DFT results

Task: estimate the r²SCAN+U result for copper fluoride (Cu₅F₈) [C2/m, #12].
Answer: magnetic moment 0.00 μB/atom